{"formula": "tetragonal Ta8Pt", "sg": "No. 139", "xc": "r²SCAN", "cell volume V [Å³]": 318.0, "number of atoms in the cell": 18, "volume per atom [Å³]": 17.67}
{"formula": "triclinic C11H18N4O2S2", "sg": "No. 2", "xc": "r2SCAN+rVV10", "cell volume V (74 atoms) [Å³]": 647.5, "volume per atom [Å³]": 8.750}
{"formula": "orthorhombic NaInSn2", "sg": "No. 19", "xc": "r²SCAN", "cell volume V [Å³]": 480.2, "number of formula units Z": 4}
{"formula": "tetragonal Co8Si", "sg": "No. 139", "xc": "r²SCAN", "cell volume V [Å³]": 195.1, "number of formula units Z": 2}
{"formula": "monoclinic In2NP", "sg": "No. 8", "xc": "PET-OMAD-S (machine-learned potential)", "cell volume V [Å³]": 320.4, "number of atoms in the cell": 16}
{"formula": "hexagonal TiNi3", "sg": "No. 194", "xc": "MEAM (force field)", "cell volume V (8 atoms) [Å³]": 96.56, "volume per atom [Å³]": 12.07}
{"formula": "rhombohedral Hf2Nb2VC5", "sg": "No. 160", "xc": "PBEsol", "cell volume V (hexagonal axes, Z = 3) [Å³]": 330.4}
{"formula": "rhombohedral Ga5N2P2Sb", "sg": "No. 160", "xc": "r2SCAN+SOC", "cell volume V (hexagonal axes, 30 atoms) [Å³]": 540.9, "volume per atom [Å³]": 18.03}
{"formula": "tetragonal SCOC", "sg": "No. 139", "xc": "r2SCAN+rVV10", "cell volume V (Z = 2) [Å³]": 243.4}
{"formula": "monoclinic Cd4MgBeSe5Te", "sg": "No. 8", "xc": "r2SCAN+D3(BJ)", "cell volume V [Å³]": 644.9, "number of atoms in the cell": 24, "volume per atom [Å³]": 26.87}
{"formula": "monoclinic lead metaantimonate", "sg": "No. 12", "xc": "vdW-DF2", "cell volume V (Z = 2) [Å³]": 296.5}
{"formula": "ScMgAg", "sg": "P-62m", "xc": "r²SCAN", "cell volume V [Å³]": 186.7, "number of atoms in the cell": 9, "volume per atom [Å³]": 20.74}